Simulation summary

[r2SCAN shifted to the HSE06 gap] strontium orthogermanate (Fddd, No. 70): photon energy at which the direct absorption coefficient reaches 1 μm⁻¹ = 5.48 eV, computed energy difference ΔE (absorption onset minus band gap) = 0.25 eV, photon energy at which the direct absorption coefficient reaches 10 μm⁻¹ = 6.29 eV, direct absorption coefficient at 589 nm = 0.00 per μm, maximum theoretical PV efficiency for a 0.5-micrometer-thick absorber (direct absorption only) = 0.0 %
[r2SCAN+rVV10 shifted to the HSE06 gap] struvite-type RbMgAsO₄·6H₂O: photon energy at which the direct absorption coefficient reaches 1 μm⁻¹ = 7.07 eV, computed energy difference ΔE (absorption onset minus band gap) = 0.74 eV, photon energy at which the direct absorption coefficient reaches 10 μm⁻¹ = 7.45 eV, direct absorption coefficient at 589 nm = 0.00 per μm, maximum theoretical PV efficiency for a 0.5-micrometer-thick absorber (direct absorption only) = 0.0 %
[r2SCAN+rVV10 shifted to the HSE06 gap] C₆H₄N₃NaO₃S (P2₁/c, No. 14): photon energy at which the direct absorption coefficient reaches 1 μm⁻¹ = 4.42 eV, computed energy difference ΔE (absorption onset minus band gap) = 0.07 eV, photon energy at which the direct absorption coefficient reaches 10 μm⁻¹ = 4.49 eV, direct absorption coefficient at 589 nm = 0.00 per μm, maximum theoretical PV efficiency for a 0.5-micrometer-thick absorber (direct absorption only) = 0.0 %
[r2SCAN shifted to the HSE06 gap] Ca₂Bi₂O₅ (P2₁/c, No. 14): photon energy at which the direct absorption coefficient reaches 1 μm⁻¹ = 2.96 eV, computed energy difference ΔE (absorption onset minus band gap) = 0.07 eV, photon energy at which the direct absorption coefficient reaches 10 μm⁻¹ = 4.10 eV, direct absorption coefficient at 589 nm = 0.00 per μm, maximum theoretical PV efficiency for a 0.5-micrometer-thick absorber (direct absorption only) = 5.0 %